{"formula": "Mo5NiTi6", "sg": "Cmmm", "xc": "r2SCAN meta-GGA", "unscreened free-electron (Drude) plasma energy [eV]": 4.93, "unscreened plasma energy (minimum over polarisation directions) [eV]": 3.89, "lowest plasmon excitation energy [eV]": 11.07, "Q_LSP (−ε′/ε″) at 633 nm": 0.34, "solar absorptance at zero transmittance [%]": 32, "luminous transmittance T_lum for a 10 nm thin film [%]": 23}
{"formula": "Al2Ge2La5", "sg": "Cmce", "xc": "r2SCAN meta-GGA", "unscreened free-electron (Drude) plasma energy [eV]": 1.90, "unscreened plasma energy (minimum over polarisation directions) [eV]": 0.85, "lowest plasmon excitation energy [eV]": 12.45, "solar absorptance at zero transmittance [%]": 47, "luminous transmittance T_lum for a 10 nm thin film [%]": 28, "bandwidth of hyperbolic dispersion [eV]": 0.00}